DFT results

Task: estimate the the Wannier-Mott model (on r2SCAN's masses and permittivity) result for mercury tungsten oxide (Hg$_2$WO$_4$) (space group C2/c).
Answer: radius of the exciton by the Wannier-Mott model 10.8 Å and binding energy of the exciton by the Wannier-Mott model 0.115 eV

Q: What does the Wannier-Mott model (on r2SCAN's masses and permittivity) give for lithium magnesium silicide (Li$_2$MgSi) (space group F$\bar{4}$3m)?
A: The radius of the exciton by the Wannier-Mott model is 22.5 Å and the binding energy of the exciton by the Wannier-Mott model is 0.022 eV.

Task: estimate the the Wannier-Mott model (on r2SCAN's masses and permittivity) result for Cd$_2$AsCl$_2$ (space group C2/m).
Answer: radius of the exciton by the Wannier-Mott model 9.7 Å and binding energy of the exciton by the Wannier-Mott model 0.143 eV

Task: estimate the the Wannier-Mott model (on r2SCAN's masses and permittivity) result for Cd3ZnSe4 (space group P-43m).
Answer: radius of the exciton by the Wannier-Mott model 47.4 Å and binding energy of the exciton by the Wannier-Mott model 0.023 eV

Task: estimate the the Wannier-Mott model (on r2SCAN's masses and permittivity) result for Hg2SnSe4 (space group Pmn21).
Answer: radius of the exciton by the Wannier-Mott model 53.0 Å and binding energy of the exciton by the Wannier-Mott model 0.017 eV

Task: estimate the the Wannier-Mott model (on r2SCAN's masses and permittivity) result for lithium cadmium arsenide (Li$_4$CdAs$_2$) (space group R3m).
Answer: radius of the exciton by the Wannier-Mott model 62.1 Å and binding energy of the exciton by the Wannier-Mott model 0.012 eV

Task: estimate the the Wannier-Mott model (on r2SCAN's masses and permittivity) result for chalcopyrite CuGaS$_2$.
Answer: radius of the exciton by the Wannier-Mott model 31.0 Å and binding energy of the exciton by the Wannier-Mott model 0.031 eV

Task: estimate the the Wannier-Mott model (on r2SCAN's masses and permittivity) result for Ba3(BO3)P (space group P63/mmc).
Answer: radius of the exciton by the Wannier-Mott model 5.1 Å and binding energy of the exciton by the Wannier-Mott model 0.299 eV

Task: estimate the the Wannier-Mott model (on r2SCAN's masses and permittivity) result for rock-salt TlCl.
Answer: radius of the exciton by the Wannier-Mott model 11.6 Å and binding energy of the exciton by the Wannier-Mott model 0.148 eV